Computed values

Ta₃Ru (Fm-3m) was studied in PBEsol+DMFT, where its largest long-lived d-shell local moment in the paramagnetic state equals 0.083 μB, its highest instantaneous on-site magnetic moment of the d electrons equals 1.538 μB and its quasiparticle mass enhancement factor m*/m_b equals 1.036.

Al₃NbMo₄ (P4/mmm) (biaxially strained by -1.5% in the (100) plane) was studied in PBEsol+DMFT, where its largest long-lived d-shell local moment in the paramagnetic state equals 0.110 μB, its highest instantaneous on-site magnetic moment of the d electrons equals 1.759 μB and its quasiparticle mass enhancement factor m*/m_b equals 1.122.

Within PBEsol+DMFT, SrRu₂P₂ (I4/mmm) is found to have a largest long-lived d-shell local moment in the paramagnetic state of 0.072 μB, a highest instantaneous on-site magnetic moment of the d electrons of 1.426 μB and a quasiparticle mass enhancement factor m*/m_b of 1.081.

Within PBEsol+DMFT, Pd₂Ni (Immm) is found to have a largest long-lived d-shell local moment in the paramagnetic state of 0.753 μB and a highest instantaneous on-site magnetic moment of the d electrons of 1.058 μB.